TiGeO4 (C2/m) by SevenNet-0+D3(BJ) (machine-learned potential) → volume of the conventional unit cell 265.5 Å³, number of atoms in the cell 24
YNaS₂ (R3̄m) by WC → unit cell volume (hexagonal axes, Z = 3) 267.4 Å³
Ag13CuIn7Ga7O28 (P3) by r²SCANh → cell volume V 737.0 Å³, number of formula units Z 1
W₃Hf₃Ge₂Si (P6̄2m) by GGA-PBEsol → unit-cell volume 148.5 Å³, number of atoms in the cell 9
CoLa₂N₃ (Immm) by GGA-PBEsol → unit cell volume (Z = 2) 171.0 Å³
GeSiO4 (C2221) by DFT-LDA → unit cell volume (24 atoms) 316.9 Å³
SnGe₂Si₂ (R3m) by r²SCAN → volume of the conventional unit cell (hexagonal axes) 718.9 Å³, number of atoms in the cell 30, volume per atom 23.96 Å³
kotulskite (PdTe) (P63/mmc) by vdW-DF3-opt1 → unit cell volume 85.47 Å³, number of atoms in the cell 4, volume per atom 21.37 Å³